crystal & symmetry & theory & conventional cell volume (22 atoms) [Å³] \\
\hline
Mg2Sb2O7 & C2/m & MACE-MPA-0 (machine-learned potential) & 311.1 \\